Calculated properties

Compound, Space group, System, Theory, Remark, Result
Mo3Te4, "R-3, No. 148", absolute temperature 300 K, DFT-r2SCAN, "metallic, and in good metals electrons carry most of the heat; the lattice part leaves out scattering by electrons, so may be too high", phonon thermal conductivity (κph) 4.7 W/m-K; lattice contribution to thermal conductivity in the isotopically pure limit 4.8 W/m-K; κ_lat (grain size 100 nm) 2.2 W/m-K; thermal diffusivity α (lattice only) 3.2 mm²/s; CV 1.49 MJ/(m³ K); mode-heat-capacity-weighted average anharmonic linewidth as a percentage of frequency 1.4
Ba2Zn2Ga2Cr7Sn2O22, "P-3m1, No. 164", absolute temperature 600 K, r2SCAN+U, "metallic, and in good metals electrons carry most of the heat; the lattice part leaves out scattering by electrons, so may be too high", phonon thermal conductivity (κph) 3.0 W/m-K; lattice contribution to thermal conductivity in the isotopically pure limit 3.1 W/m-K; κ_lat (grain size 100 nm) 2.5 W/m-K; thermal diffusivity α (lattice only) 0.92 mm²/s; CV 3.32 MJ/(m³ K); mode-heat-capacity-weighted average anharmonic linewidth as a percentage of frequency 2.4
Ca2PtAlO6, "P2_1/c, No. 14", absolute temperature 300 K, DFT-r2SCAN, "metallic, and in good metals electrons carry most of the heat; the lattice part leaves out scattering by electrons, so may be too high", "κL,a 7.7 W/m-K; lattice contribution to the b-axis thermal conductivity 7.9 W/m-K; κL along c 8.7 W/m-K"
LaNbO4, I41/a, at 300 K, DFT-r2SCAN, -, "κL,a 3.3 W/m-K; lattice contribution to the b-axis thermal conductivity 3.3 W/m-K; κL along c 2.6 W/m-K"
Al2CS, "I-42d, No. 122", absolute temperature 300 K, DFT-r2SCAN, -, "κL,a 62 W/m-K; lattice contribution to the b-axis thermal conductivity 62 W/m-K; κL along c 69 W/m-K"
CuTaO3, "C2/m, No. 12", absolute temperature 300 K, DFT-r2SCAN, -, "κL,a 3.6 W/m-K; lattice contribution to the b-axis thermal conductivity 2.6 W/m-K; κL along c 3.4 W/m-K"
CuMgO2, "Cmme, No. 67", absolute temperature 600 K, DFT-r2SCAN, -, phonon thermal conductivity (κph) 8.5 W/m-K; lattice contribution to thermal conductivity in the isotopically pure limit 8.6 W/m-K; κ_lat (grain size 100 nm) 6.1 W/m-K; thermal diffusivity α (lattice only) 2.1 mm²/s; CV 4.13 MJ/(m³ K); mode-heat-capacity-weighted average anharmonic linewidth as a percentage of frequency 3.5
NiFeS4, "P2_1/c, No. 14", absolute temperature 600 K, DFT-r2SCAN, -, phonon thermal conductivity (κph) 8.2 W/m-K; lattice contribution to thermal conductivity in the isotopically pure limit 8.4 W/m-K; κ_lat (grain size 100 nm) 6.3 W/m-K; thermal diffusivity α (lattice only) 2.9 mm²/s; CV 2.80 MJ/(m³ K); mode-heat-capacity-weighted average anharmonic linewidth as a percentage of frequency 1.3